{"formula": "SrRh2Si2", "sg": "I4/mmm", "xc": "PBEsol", "formation energy per atom [eV/atom]": -0.95}
{"formula": "Pd(IO3)2", "sg": "Pbca", "xc": "revTPSS", "formation energy per atom [eV/atom]": -0.24}
{"formula": "HfFeIr4Zn2", "sg": "P4/mmm", "xc": "r2SCAN", "formation energy per atom [eV/atom]": -0.53}
{"formula": "AgCu8", "sg": "Immm, orthorhombic", "xc": "r2SCAN", "formation energy per atom [eV/atom]": 0.04}
{"formula": "CoMnTiGe", "sg": "F-43m, cubic", "xc": "r2SCAN", "formation energy per atom [eV/atom]": -0.33}
{"formula": "ReO2Cl3", "sg": "Pnnm, orthorhombic", "xc": "r2SCAN+rVV10", "formation energy per atom [eV/atom]": -1.17}
{"formula": "Co4Si7", "sg": "R-3m, rhombohedral", "xc": "r2SCAN", "formation energy per atom [eV/atom]": -0.41}
{"formula": "C7H14Cl2O3", "sg": "Pmn21", "xc": "r2SCAN+rVV10", "formation energy per atom [eV/atom]": -0.39}
{"formula": "CuRb2HCl6", "sg": "I4/mmm, tetragonal", "xc": "r2SCAN+rVV10", "formation energy per atom [eV/atom]": -1.35}
{"formula": "Pd4Sc3Si4", "sg": "Immm, orthorhombic", "xc": "r2SCAN", "formation energy per atom [eV/atom]": -0.95}
{"formula": "zinc-blende CdSe", "sg": "F-43m", "xc": "r2SCAN", "formation energy per atom [eV/atom]": -0.77, "experiment": "CdSe (α, P63mc): formation enthalpy = -143.1 kJ/mol (298 K)"}
{"formula": "Y2Ni4GaSi3", "sg": "P-4m2", "xc": "r2SCAN", "formation energy per atom [eV/atom]": -0.81}
{"formula": "Y4Ca", "sg": "I4/m, tetragonal", "xc": "HSE06", "remark": "doubtful: it includes the strain energy of another functional's geometry", "formation energy per atom [eV/atom]": 0.14}
{"formula": "Ir2NiSi", "sg": "I4/mcm", "xc": "r2SCAN", "formation energy per atom [eV/atom]": -0.43}
{"formula": "HfPtSr2O6", "sg": "C2/m, monoclinic", "xc": "r2SCAN", "formation energy per atom [eV/atom]": -2.70}
{"formula": "AlHg2CuSe4", "sg": "I-4, tetragonal", "xc": "r2SCANh", "formation energy per atom [eV/atom]": -0.55}
{"formula": "Ga8PAs6Sb", "sg": "Cm", "xc": "HSE06", "formation energy per atom [eV/atom]": -0.42}
{"formula": "ReTiSSe3", "sg": "P3m1, trigonal", "xc": "MACE-MPA-0 (machine-learned potential)", "remark": "doubtful: it includes the strain energy of another functional's geometry", "formation energy per atom [eV/atom]": -0.58}
{"formula": "Ga4Cd3PtSr2", "sg": "P-4m2, tetragonal", "xc": "r2SCAN", "formation energy per atom [eV/atom]": -0.44}
{"formula": "NbAlO4", "sg": "C2/m, monoclinic", "xc": "r2SCAN", "formation energy per atom [eV/atom]": -3.02}
{"formula": "Zn16MnZr2", "sg": "R3m, rhombohedral", "xc": "r2SCAN", "formation energy per atom [eV/atom]": -0.18}
{"formula": "Ir4Ga3Al", "sg": "P4/mmm", "xc": "r2SCAN", "formation energy per atom [eV/atom]": -0.58}
{"formula": "K2SbAsF10", "sg": "P1, triclinic", "xc": "r2SCAN+rVV10", "formation energy per atom [eV/atom]": -2.70}
{"formula": "C12H12CoN10O2", "sg": "P21/c, monoclinic", "xc": "r2SCAN+rVV10", "formation energy per atom [eV/atom]": -0.10}
{"formula": "Al2AgAsSe2", "sg": "I-4m2, tetragonal", "xc": "r2SCAN+SOC", "formation energy per atom [eV/atom]": -0.68}
{"formula": "HfTa2O7", "sg": "Cm", "xc": "r2SCAN", "formation energy per atom [eV/atom]": -3.27}
{"formula": "CuCrRhSe4", "sg": "Imma", "xc": "r2SCAN", "formation energy per atom [eV/atom]": -0.59}
{"formula": "Cr2Ba3O8", "sg": "R-3m, rhombohedral", "xc": "LDA", "formation energy per atom [eV/atom]": -2.81}
{"formula": "Sc6SiS5", "sg": "C2/m, monoclinic", "xc": "r2SCAN", "formation energy per atom [eV/atom]": -1.92}
{"formula": "AcCuIrO5", "sg": "P-1", "xc": "r2SCAN", "formation energy per atom [eV/atom]": -1.76}
{"formula": "TlNi3Y2Ge4", "sg": "P-4m2, tetragonal", "xc": "vdW-DF-cx", "remark": "doubtful: it includes the strain energy of another functional's geometry", "formation energy per atom [eV/atom]": -0.49}
{"formula": "Cs3FrAt4", "sg": "Im-3m, cubic", "xc": "HSE06", "formation energy per atom [eV/atom]": -1.78}